Computed values

RhCuAl6 (P-6m2) by PET-OMat-S (machine-learned potential) => heat of formation -0.29 eV per atom
ZnAl2 (Pnma) by r²SCAN => (ρλ)_max (worst transport axis) 6.83 ×10⁻¹⁶ Ω m²
Sc4NiPdCu2 (R-3m) by r²SCAN => ε2^inter(3 eV) 7.0, ε2^inter(5 eV) 9.5
YAuO2(10-10) surface (P63/mmc), 9.2 Å slab by HSE06@PBE => computed minimum direct energy gap 3.487 eV
Fe2P-type Pt2Ge by r²SCAN => density of states at the Fermi level with spin-orbit coupling 0.20 per eV per atom
ThCuPO (P4/nmm), electrons as charge carriers by r²SCAN+SOC (remark: The undoped crystal's own electrons and holes change the coefficient by 10 μV/K or more up to 10²⁰ per cm³ at 300 K, up to 10²⁰ at 600 K and up to 10²⁰ at 900 K, and the second set's often at heavier doping and lower temperature too. Those values, of which some even have their sign reversed, hang on the overlap, and on giving electrons and holes the same relaxation time. r2SCAN can close a real gap) => S (900 K, doping 1e+18 cm⁻³) 3 μV K⁻¹, S (900 K, doping 1e+20 cm⁻³) -30 μV K⁻¹, S (900 K, doping 1e+21 cm⁻³) -54 μV K⁻¹
Sc2W4Ga3C3 (C2/c) by r²SCAN => heat of formation -0.36 eV per atom
Tb(SeO3)F (P21/m) by r²SCAN (remark: 4f moments left out) => magnetic moment 0.00 μB per atom
AgRhSe2 (R-3m) by r²SCAN => B/G 4.28, compressional wave velocity 3.93 km s⁻¹, transverse wave speed cT 1.66 km s⁻¹, average sound speed v_avg 1.88 km s⁻¹, TD 198 K, minimum lattice thermal conductivity 0.51 W m-1 K-1
V3Ni (Pm-3n) by r²SCAN => real part of the dielectric constant at a wavelength of 633 nm -14, absorptive part ε2 of the complex permittivity for 633 nm light 41
LuAlO3 (Pnma) by a search for surface states (r²SCAN) (remark: may differ on a face or cut of like energy) => computed extension of empty surface states into the gap from the conduction band edge 2.33 eV, computed in-gap extent of occupied surface states above the bulk VBM 0.50 eV, computed total in-gap energy width of surface states 2.83 eV
α-As2Te3(100) surface, outermost layer Te, subsurface As by r²SCAN+rVV10 => average surface stress (fxx + fyy)/2 (positive in tension) 0.0 N/m